Calculated properties

CdHgZn₂S₄ [P-42m] | r²SCAN | minimum optical phonon frequency ω_min at the Γ point (imaginary modes negative): 41.37 cm⁻¹
BaSrAl₄S₄Se₄ [C222] | HSE06 | density: 3.468 g/cm3 | nearest-neighbor distance averaged over all atoms: 2.438 angstrom | a-axis lattice constant: 6.089 angstrom | unit-cell parameter b: 11.03 angstrom | c-axis length: 11.08 angstrom | mean nearest-neighbour (NN) distance of barium for a coordination number of 8: 3.329 angstrom